Computed values

compound; space group; functional; result
Sc2CoCuSn2; No. 156; r2SCAN; "quadrupole coupling size (Cu) 1.99 MHz; highest NQR line (Cu) 0.999 MHz"
VNi14Zn; No. 123; r2SCAN; "quadrupole coupling size (Zn) 0.437 MHz; highest NQR line (Zn) 0.131 MHz"
HfZr2AgN; No. 123; r2SCAN; "quadrupole coupling size (Zr) 57.9 MHz; highest NQR line (Zr) 17.4 MHz; field gradient Vzz (Ag) -1.27 ×10²¹ V/m²; field gradient's asymmetry (Ag) 0.00; field gradient Vzz (N) 0.04 ×10²¹ V/m²"
HfTiGe4; Amm2; r2SCAN; "quadrupole coupling size (Ti) 2.78 MHz; highest NQR line (Ti) 0.567 MHz"